* Ga2Al2As2O9 in Pbam: r²SCAN specific heat capacity at constant volume c_V (T = 298 K) 0.544 J g⁻¹ K⁻¹
* Ir1 Ni2 S4 in Imma: r²SCAN DOS at the Fermi level 0.60 per eV per atom
* 1L-MoTeS/1L-ZrSSe: r2SCAN+rVV10 with HSE06 band edges (remark: this method failed a lab check: barrier for holes) valence-band offset (bottom layer minus the top layer) -0.080 eV
* Ga2 Se1 Te1 in P2/m: rev-vdW-DF2 G_Hill 15.65 GPa, VRH Young's modulus 39.27 GPa, maximum zone-centre vibrational frequency of the computational cell 284.6 cm^-1, Voigt-Reuss-Hill Poisson ratio ν_VRH 0.254